cubic MgCu5 [F-43m]; r²SCAN; magnetic moment per formula unit 0.00 μB